Calculated properties

Formula; Space group; Case; lab value; Theory; Remark; Result
orthorhombic magnesium diselenite(001); Pbcn; Se-terminated, with O beneath, from the bulk band edges; -; r2SCAN; -; surface electron affinity 2.43 eV
monoclinic MgS3Zr; P21/m; -; -; r2SCAN; -; "mean Bader charge (Mg) 1.70 e; mean Bader charge (Zr) 2.20 e; mean Bader charge (S) -1.30 e"
tetragonal GaNiRhZr; I-4m2; -; -; r2SCAN; -; "states at the Fermi level per eV per atom of its element (Zr 4d) 0.23; states at the Fermi level per eV per atom of its element (Ni 3d) 0.24; states at the Fermi level per eV per atom of its element (Rh 4d) 0.16; states at the Fermi level per eV per atom of its element (Ga 4s) 0.004; states at the Fermi level per eV per atom of its element (Ga 4p) 0.18"
orthorhombic Ge6Ti2V; C222; -; -; r2SCAN; -; density of states within about 0.2 eV of the Fermi level 0.376 states/eV per atom
tetragonal AlIn2Lu; P4/mmm; -; -; HSE06; without LO-TO splitting; highest zone-center phonon 213 cm⁻¹
orthorhombic O4PtZn2; Imma; -; -; r2SCAN; -; "density 8.28 g/cm³; cohesive energy 4.07 eV/atom"
orthorhombic beryllium silicon nitride; Pmc21; -; BeSiN2 (wurtzite, P63mc): density = 3.24 g/cm³ (X-ray density); r2SCAN; -; "density 3.26 g/cm³; energy above competing phases -139 meV/atom; cohesive energy 5.91 eV/atom"
orthorhombic CuNi3Zr4; Pmm2; -; -; r2SCAN; -; states at the Fermi level 0.62 per eV per atom
trigonal magnesium bismuthate; P-31m; -; -; Boltzmann equation in r²SCAN; -; "share of the lattice thermal conductivity that is tunnelling between modes at 300 K by the Boltzmann equation in r2SCAN 4.04 %; ratio of the best direction's lattice thermal conductivity to the worst's at 300 K by the Boltzmann equation in r2SCAN 1.57; lattice thermal conductivity in its worst direction at 300 K by the Boltzmann equation in r2SCAN 4.93 W/(m K); mean width of the phonons, as a share of their frequency, at 300 K by the Boltzmann equation in r2SCAN 2.50 %; mean lattice thermal conductivity in r2SCAN at 300 K 6.81 W/(m K)"
ScHfCoCu; F-43m; -; -; r2SCAN; metallic, and in good metals electrons carry most of the heat; "bulk over shear modulus 2.13; longitudinal sound speed 4.72 km/s; transverse sound speed 2.53 km/s; mean sound speed 2.83 km/s; Debye temperature 333 K; minimum lattice thermal conductivity 0.85 W/(m K)"
triclinic CuF6HSr; P-1; -; -; r2SCAN; -; "energy above hull 39 meV/atom; cohesive energy 3.98 eV/atom; density 3.99 g/cm³"
ScNiSn2; Cmcm; -; -; r2SCAN; -; "nearest neighbours (Ni–Sn) 2.39 Å; nearest neighbours (Sc–Ni) 3.18 Å"